Simulation summary

Within r²SCAN, Al₁₀Si₂O₁₉ (Cmc2₁) is found to have a stiffness matrix element C11 of 352 GPa, a stiffness matrix element C12 of 116 GPa, a stiffness matrix element C13 of 145 GPa, a stiffness matrix element C22 of 251 GPa, a stiffness matrix element C23 of 84.9 GPa and a stiffness matrix element C33 of 249 GPa.

Zr₃BiTe (P2₁/m) was studied in r2SCAN+rVV10, where its stiffness matrix element C46 equals 2.2 GPa.

Within r2SCAN+rVV10, C₁₇H₁₂BrNO (P1̄) is found to have a stiffness matrix element C11 of 23.9 GPa, a stiffness matrix element C12 of 12.4 GPa, a stiffness matrix element C13 of 4.6 GPa, a stiffness matrix element C22 of 14.3 GPa, a stiffness matrix element C23 of 5.8 GPa and a stiffness matrix element C33 of 38.2 GPa.

Within r²SCAN, BiAuOS (C2/m) is found to have a stiffness matrix element C46 of 3.1 GPa.

Within r²SCAN, CuMgGeO₄ (Imma) is found to have a stiffness matrix element C44 of 95.3 GPa, a stiffness matrix element C55 of 88.7 GPa and a stiffness matrix element C66 of 27.7 GPa.

Within r²SCAN, Tl₂U₃O₈(IO₃)₄ (P1̄) is found to have a stiffness matrix element C11 of 87.7 GPa, a stiffness matrix element C12 of 9.9 GPa, a stiffness matrix element C13 of 15.5 GPa, a stiffness matrix element C22 of 31.3 GPa, a stiffness matrix element C23 of 13.7 GPa and a stiffness matrix element C33 of 38.3 GPa.

YFeAl2 (Cmcm) was studied in r²SCAN, where its stiffness matrix element C44 equals 59.3 GPa, its stiffness matrix element C55 equals 84.1 GPa and its stiffness matrix element C66 equals 48.3 GPa.

SrCa₅ (Pmmn) was studied in r²SCAN, where its stiffness matrix element C11 equals 20.8 GPa, its stiffness matrix element C12 equals 14.5 GPa, its stiffness matrix element C13 equals 15.2 GPa, its stiffness matrix element C22 equals 32.5 GPa, its stiffness matrix element C23 equals 2.4 GPa and its stiffness matrix element C33 equals 33.1 GPa.

Within r²SCAN, MgAl₂B₂₈ (P1) is found to have a stiffness matrix element C44 of 216 GPa, a stiffness matrix element C55 of 206 GPa, a stiffness matrix element C66 of 188 GPa, a stiffness matrix element C14 of 32.0 GPa, a stiffness matrix element C15 of 29.7 GPa and a stiffness matrix element C16 of -7.7 GPa.

La₃Al₃Ge₂ (Cmcm) was studied in r²SCAN, where its stiffness matrix element C11 equals 124 GPa, its stiffness matrix element C12 equals 48.9 GPa, its stiffness matrix element C13 equals 42.9 GPa, its stiffness matrix element C22 equals 125 GPa, its stiffness matrix element C23 equals 22.6 GPa and its stiffness matrix element C33 equals 131 GPa.

Within r2SCAN and HSE06, Cu₂AsPO₇ (Cm) is found to have a stiffness matrix element C44 of 75.4 GPa, a stiffness matrix element C55 of 60.9 GPa, a stiffness matrix element C66 of 28.0 GPa, a stiffness matrix element C15 of 17.4 GPa, a stiffness matrix element C25 of 33.7 GPa and a stiffness matrix element C35 of 57.8 GPa.

Within r²SCAN, ordered Ga₁.₅Al₀.₅O₃ (R3̄) is found to have a stiffness matrix element C15 of -2.0 GPa.

Cu₂Si₂AsP₃ (C2) was studied in r²SCAN, where its stiffness matrix element C46 equals -18.0 GPa.

Within r2SCAN+U, Zn₂CoTa₂O₈ (C2/c) is found to have a stiffness matrix element C46 of -0.3 GPa.

Within r²SCAN, MnCo4Ga3 (Pmmm) is found to have a stiffness matrix element C11 of 221 GPa, a stiffness matrix element C12 of 128 GPa, a stiffness matrix element C13 of 139 GPa, a stiffness matrix element C22 of 312 GPa, a stiffness matrix element C23 of 70.4 GPa and a stiffness matrix element C33 of 322 GPa.

Ni₂PtCu₅ (I4/mmm) was studied in r²SCAN, where its stiffness matrix element C11 equals 245 GPa, its stiffness matrix element C12 equals 157 GPa, its stiffness matrix element C13 equals 172 GPa, its stiffness matrix element C33 equals 229 GPa, its stiffness matrix element C44 equals 107 GPa and its stiffness matrix element C66 equals 84.1 GPa.

Mo₃S₄ (P1̄) was studied in r²SCAN, where its stiffness matrix element C11 equals 254 GPa, its stiffness matrix element C12 equals 61.0 GPa, its stiffness matrix element C13 equals 74.2 GPa, its stiffness matrix element C22 equals 201 GPa, its stiffness matrix element C23 equals 77.4 GPa and its stiffness matrix element C33 equals 270 GPa.

wurtzite-stannite Cu₂CdGeS₄ was studied in r²SCAN, where its stiffness matrix element C44 equals 24.8 GPa, its stiffness matrix element C55 equals 25.7 GPa and its stiffness matrix element C66 equals 27.3 GPa.

CaZnMn3Si5O15 (P-1) was studied in r2SCAN+U, where its stiffness matrix element C11 equals 196 GPa, its stiffness matrix element C12 equals 70.3 GPa, its stiffness matrix element C13 equals 65.0 GPa, its stiffness matrix element C22 equals 170 GPa, its stiffness matrix element C23 equals 76.6 GPa and its stiffness matrix element C33 equals 203 GPa.

Within r²SCAN, Sr₂IrZn₂ (C2/m) is found to have a stiffness matrix element C11 of 57.4 GPa, a stiffness matrix element C12 of 27.0 GPa, a stiffness matrix element C13 of 23.9 GPa, a stiffness matrix element C22 of 73.5 GPa, a stiffness matrix element C23 of 40.6 GPa and a stiffness matrix element C33 of 81.7 GPa.

(NH₄)₄HgBr₆ (P4/mnc) was studied in r2SCAN+rVV10, where its stiffness matrix element C11 equals 28.9 GPa, its stiffness matrix element C12 equals 9.7 GPa, its stiffness matrix element C13 equals 13.1 GPa, its stiffness matrix element C33 equals 29.5 GPa, its stiffness matrix element C44 equals 11.3 GPa and its stiffness matrix element C66 equals 11.0 GPa.

Cr₂Mn₂₁C₆ (P1) was studied in r²SCAN, where its stiffness matrix element C44 equals 96.8 GPa, its stiffness matrix element C55 equals 93.3 GPa, its stiffness matrix element C66 equals 109 GPa, its stiffness matrix element C14 equals 1.8 GPa, its stiffness matrix element C15 equals 2.6 GPa and its stiffness matrix element C16 equals 3.8 GPa.

Within r²SCAN, AuGa (Pnma) is found to have a stiffness matrix element C44 of 50.7 GPa, a stiffness matrix element C55 of 45.8 GPa and a stiffness matrix element C66 of 40.8 GPa.

Within r²SCAN, Mg₂In₉Sn (P4/mmm) is found to have a stiffness matrix element C11 of 56.6 GPa, a stiffness matrix element C12 of 37.6 GPa, a stiffness matrix element C13 of 41.1 GPa, a stiffness matrix element C33 of 51.2 GPa, a stiffness matrix element C44 of 7.2 GPa and a stiffness matrix element C66 of 12.6 GPa.

TiMoB (Cmcm) was studied in r²SCAN, where its stiffness matrix element C11 equals 424 GPa, its stiffness matrix element C12 equals 138 GPa, its stiffness matrix element C13 equals 105 GPa, its stiffness matrix element C22 equals 472 GPa, its stiffness matrix element C23 equals 105 GPa and its stiffness matrix element C33 equals 508 GPa.

Sc8CoPt2 (C2/m) was studied in r²SCAN, where its stiffness matrix element C11 equals 127 GPa, its stiffness matrix element C12 equals 58.2 GPa, its stiffness matrix element C13 equals 52.2 GPa, its stiffness matrix element C22 equals 146 GPa, its stiffness matrix element C23 equals 60.7 GPa and its stiffness matrix element C33 equals 127 GPa.

Within r²SCAN, Mg₈RhGe₂ (C2/m) is found to have a stiffness matrix element C44 of 44.1 GPa, a stiffness matrix element C55 of 18.3 GPa, a stiffness matrix element C66 of 25.0 GPa, a stiffness matrix element C15 of -8.7 GPa, a stiffness matrix element C25 of 1.3 GPa and a stiffness matrix element C35 of 9.7 GPa.

Within r²SCAN, Ti3Ni2Cu3 (P-62m) is found to have a stiffness matrix element C11 of 239 GPa, a stiffness matrix element C12 of 114 GPa, a stiffness matrix element C13 of 113 GPa, a stiffness matrix element C33 of 209 GPa and a stiffness matrix element C44 of 59.0 GPa.

Within r²SCAN, Cu2Ga2Se3S (C2) is found to have a stiffness matrix element C44 of 45.6 GPa, a stiffness matrix element C55 of 30.0 GPa, a stiffness matrix element C66 of 47.8 GPa, a stiffness matrix element C15 of -11.6 GPa, a stiffness matrix element C25 of 0.7 GPa and a stiffness matrix element C35 of 12.3 GPa.

Within r²SCAN, NiCuZn₄ (C2/m) is found to have a stiffness matrix element C46 of -1.5 GPa.

Within r2SCAN+rVV10 and r2SCAN, Cd2ZnSe3 (Imm2) is found to have a stiffness matrix element C44 of 26.5 GPa, a stiffness matrix element C55 of 26.0 GPa and a stiffness matrix element C66 of 10.2 GPa.

Ca₂FeRhSn₄ (Amm2) was studied in r²SCAN, where its stiffness matrix element C44 equals 30.6 GPa, its stiffness matrix element C55 equals 31.1 GPa and its stiffness matrix element C66 equals 60.1 GPa.